Computed values

HgAl2F6 [Fd-3m], interstitial H | the study of a defect in HSE06 (with r2SCAN+rVV10's lattice and size correction) | HSE06 donor charge transition level below the conduction band minimum 3.53 eV | HSE06 defect acceptor level above the VBM 3.36 eV | HSE06 ionization energy of the deepest defect level, measured from the nearer band edge 1.61 eV | HSE06 formation energy of H_i⁺ at the VBM (H2 gas reference) 1.18 eV
InBr [Cmcm], interstitial H | the study of a defect in HSE06 (with r2SCAN's lattice and size correction) | HSE06 donor charge transition level below the conduction band minimum 0.61 eV | HSE06 defect acceptor level above the VBM 0.89 eV | HSE06 ionization energy of the deepest defect level, measured from the nearer band edge 0.61 eV | HSE06 formation energy of H_i⁺ at the VBM (H2 gas reference) 0.92 eV
orthorhombic LiMgN, C substituting for N | the study of a defect in HSE06 (with r2SCAN's lattice and size correction) | HSE06 donor charge transition level below the conduction band minimum 2.79 eV | HSE06 defect acceptor level above the VBM 1.53 eV | HSE06 ionization energy of the deepest defect level, measured from the nearer band edge 1.53 eV
NdAgTi2O6 [Pmc2_1, orthorhombic], Al substituting for Ti | the study of a defect in HSE06 (on r2SCAN's structures) (remark: 4f levels left out) | HSE06 donor charge transition level below the conduction band minimum 3.52 eV | HSE06 defect acceptor level above the VBM 0.54 eV | HSE06 ionization energy of the deepest defect level, measured from the nearer band edge 0.54 eV